First-principles data

We ran r2SCAN+U on Sr3ZnNiO6 (space group #167) and found that its size of the Zn NMR quadrupolar coupling CQ is 14.5 MHz, its maximum zinc nuclear quadrupole resonance (NQR) frequency is 4.34 MHz, its principal EFG component Vzz at the Ni site is 1.21 ×10²¹ V/m², its EFG asymmetry parameter η at the Ni site is 0.00, its size of the Ni NMR quadrupolar coupling CQ is 4.76 MHz and its maximum nickel nuclear quadrupole resonance (NQR) frequency is 2.38 MHz.

When Cs2TcI4Br2 (space group #12) is calculated with r2SCAN+rVV10, the size of the Tc NMR quadrupolar coupling CQ is 11.6 MHz, the maximum technetium nuclear quadrupole resonance (NQR) frequency is 1.93 MHz, the principal EFG component Vzz at the I site is 50.4 ×10²¹ V/m², the EFG asymmetry parameter η at the I site is 0.10, the size of the I NMR quadrupolar coupling CQ is 838 MHz and the maximum iodine nuclear quadrupole resonance (NQR) frequency is 251 MHz.

When LaHf2Ni9 (space group #166) is calculated with DFT-r2SCAN, the size of the Hf NMR quadrupolar coupling CQ is 620 MHz and the maximum hafnium nuclear quadrupole resonance (NQR) frequency is 133 MHz.

We ran r2SCAN+rVV10 on K2Sc2Sb2O (space group #139) and found that its size of the Sc NMR quadrupolar coupling CQ is 10.6 MHz, its maximum scandium nuclear quadrupole resonance (NQR) frequency is 2.06 MHz, its principal EFG component Vzz at the Sb site is 0.98 ×10²¹ V/m², its EFG asymmetry parameter η at the Sb site is 0.00, its size of the Sb NMR quadrupolar coupling CQ is 12.8 MHz and its maximum antimony nuclear quadrupole resonance (NQR) frequency is 3.85 MHz.